Compound  Space group  Theory  Cell volume V [Å³]  Number of formula units Z
LaAl₅  Cmcm  r²SCAN  490.1  4
Ti₆O  P3̄1m  r²SCAN  106.6  1